DFT results

When AgBi2 [P6/mmm] is calculated with PET-OMAD-S (machine-learned potential), the volume of the conventional unit cell (3 atoms) is 81.37 Å³.